DFT results

compound; space group; case; theory; remark; result
AgAlSeS; Cc, #9; F_S defect; r2SCAN with HSE06 band edges; -; emission bandwidth at room temperature for hole capture by a center of charge -1 0.38 eV
CdTe; -; Fe_Cd defect; r2SCAN+rVV10 with HSE06 band edges; -; photoluminescence linewidth at room temperature for recombination of a conduction-band electron with the defect in charge state +1 0.21 eV
CuAlTe2; I-42d, #122; Al_Te defect; r2SCAN+rVV10 with HSE06 band edges; further charges may be stable; emission bandwidth at room temperature for hole capture by a center of charge -1 0.24 eV
Sr2MgTeO6; C2/m, #12; V_O defect, on the 8j site with fractional coordinates 0.02, 0.26, 0.28; r2SCAN with HSE06 band edges; further charges may be stable; photoluminescence linewidth at room temperature for recombination of a conduction-band electron with the defect in charge state +1 0.74 eV
CaTi2O5; Pbam, #55; Ni_Ti defect, 4h site at (0.12, 0.64, 0.5); r2SCAN with HSE06 band edges; further charges may be stable; emission bandwidth at room temperature for hole capture by a center of charge -2 0.64 eV
4H-SiC; P63mc; Cr on C's site, site 2a at 0 0 0.19; DD-RSH-CAM; further charges may be stable; emission bandwidth at room temperature for hole capture by a center of charge 0 0.39 eV